We ran MACE-MPA-0 (machine-learned potential) on orthorhombic Zr-Co-Zn compound ZrCoZn (Cmcm) (under uniaxial strain of -1.6% in the [001] direction) and found that its lowest optical phonon at the zone centre (negative if imaginary) is 115.5 cm⁻¹.

We ran SevenNet-0 (machine-learned potential) on orthorhombic PdSbAs (Pmn21) (-0.8% (001) biaxial strain) (remark: doubtful: it relaxed to a cell whose proportions differ from the given one's by over 8%) and found that its lowest optical phonon at the zone centre (negative if imaginary) is 32.53 cm⁻¹.

We ran PET-MAD-S 1.6 (machine-learned potential) on tetragonal ruthenium palladium arsenide (RuPdAs) (P4/nmm) and found that its lowest optical phonon at the zone centre (negative if imaginary) is 41.93 cm⁻¹.

We ran PET-OMat-S (machine-learned potential) on tetragonal In5As4Sb (I-4) (strained +1.2% in shear between [001] and [110]) and found that its lowest optical phonon at the zone centre (negative if imaginary) is 53.31 cm⁻¹.

When tetragonal yttrium nickel silicide (YNi2Si2) (I4/mmm) (-2% (110) biaxial strain) is calculated with r²SCAN, the lowest optical phonon at the zone centre (negative if imaginary) is 120.7 cm⁻¹.

When cubic calcium gold bismuth antimonide (Ca4Au4BiSb3) (P-43m) is calculated with PBEsol, the lowest optical phonon at the zone centre (negative if imaginary) is 55.08 cm⁻¹.

When tetragonal In5PSb4 (I-4) is calculated with r²SCAN, the lowest optical phonon at the zone centre (negative if imaginary) is 51.27 cm⁻¹, the mean lattice thermal conductivity at 300 K is 10.87 W/(m K), the lattice thermal conductivity across the c axis at 300 K is 11.06 W/(m K), the lattice thermal conductivity along the c axis at 300 K is 10.50 W/(m K) and the mean lattice thermal conductivity at 300 K with a single isotope of each element is 10.91 W/(m K).

We ran EAM (force field) on monoclinic Ni-Pt-Au-Cu compound Ni3PtAu2Cu9 (Cm) and found that its lowest optical phonon at the zone centre (negative if imaginary) is 45.17 cm⁻¹.